Zn2IrNi5 in P-1, triclinic by r2SCAN => formation energy -0.09 eV per atom
RuBi2Ba3O9 in P-3c1, trigonal by r2SCAN => electrons per atom (filled shells, Ba 5p) 5.9, band centre from the Fermi level (filled shells, Ba 5p) -11.97 eV, electrons per atom (filled shells, Bi 6s) 1.5, band centre from the Fermi level (filled shells, Bi 6s) -8.62 eV, electrons per atom (filled shells, Bi 6p) 1.2, band centre from the Fermi level (filled shells, Bi 6p) -4.90 eV
Tl2ScYSe4 in P2/m, monoclinic by PET-OMAD-S (machine-learned potential) => volume 26.4 Å³ per atom
a-Zr0.63Si0.29Ti0.08O2 by r2SCAN with HSE06's shift (remark: a learned potential made the glass) => computed Tauc gap 4.688 eV, refractive index at 633 nm 1.996
Rh8Al in I4/mmm by r2SCAN => absorption of a small sphere in water (400 to 700 nm) 8.8 μm²/μm³, absorption of a small sphere in water (700 to 1350 nm) 1.8 μm²/μm³
Ga2Au5Cu4 in C2/m, monoclinic by r2SCAN => plasma frequency 6.38 eV, rms Fermi velocity 9.21 ×10⁵ m/s, resistivity times mean free path 11.6 ×10⁻¹⁶ Ω m², lowest plasma frequency 6.13 eV, highest plasma frequency 6.51 eV, resistivity times mean free path along best axis 10.9 ×10⁻¹⁶ Ω m²
PbCl2-type BaBrCl in Pnma, orthorhombic by r2SCAN+rVV10 => mean phonon frequency (Ba) 82 cm-1, mean phonon frequency (Br) 102 cm-1, mean phonon frequency (Cl) 126 cm-1
Al in Fm-3m, F migration by the interstitial mechanism, fcc by r2SCAN => migration barrier (in all three dimensions) 0.56 eV